Simulation summary

1. orthorhombic tridymite (silicon(IV) oxide) [C222_1, no. 20], [001]–[100] shear strain: +3.6%: PBEsol+D3 energy relative to the unstrained cell 1.382 meV/atom, shear stress 0.902 GPa
2. orthorhombic Y2In [Cmcm, no. 63]: r2SCAN formation energy -0.43 eV per atom
3. Mg2Pt3O8 [No. 12], platinum-site dysprosium, 4h site at (0, 0.25, 0.5), in equilibrium with the host's decomposition products: r2SCAN with HSE06 band edges (remark: further charges may be stable) formation energy with Fermi level at valence band top (charge 0) 2.48 eV, formation energy with Fermi level at valence band top (charge -1) 3.06 eV
4. rhombohedral CsRhS2 [R-3m, no. 166]: PET-OMat-S (machine-learned potential) formation energy -0.69 eV per atom